DFT results

ordered YSc0.5In0.5N2 (#25) / revTPSS / unit cell volume 107.4 Å³ / number of atoms in the cell 8
PdNiSi2 (P21/m) / DFT-PBE / unit cell volume 109.5 Å³ / number of formula units Z 2
CsKLi2Te2 (#99) / DFT-r2SCAN / unit cell volume 201.9 Å³ / number of formula units Z 1
Hf2BiN (#160) / DFT-PBEsol / unit cell volume (hexagonal axes, 12 atoms) 205.7 Å³ / volume per atom 17.14 Å³
CrFe5In2 (I4/mmm) / PET-OMat-S (machine-learned potential) / unit cell volume 225.5 Å³ / number of atoms in the cell 16
PdNi3SiGe3 (#6) / DFT-PBEsol / unit cell volume 108.0 Å³ / number of formula units Z 1 / volume per atom 13.50 Å³
Na2CoF4 (Fd-3m) / r2SCAN+U / unit cell volume 734.7 Å³ / number of formula units Z 8
SiC4 (#160) / MEAM (force field) / unit cell volume (hexagonal axes) 214.4 Å³ / number of formula units Z 6
Hf6CoBi2 (#189) / DFT-r2SCAN / unit cell volume 191.1 Å³ / number of formula units Z 1
ordered Ti4CSe0.5S0.5 (#21) / PET-MAD-S 1.6 (machine-learned potential) / unit cell volume (24 atoms) 378.9 Å³
Cd2Mn2SeTe3 (#156) / PET-OMat-S (machine-learned potential) / unit cell volume 204.4 Å³ / number of formula units Z 1
Ti6AgAu (Pm-3) / DFT-HSE06 / unit cell volume 132.2 Å³ / number of atoms in the cell 8 / volume per atom 16.52 Å³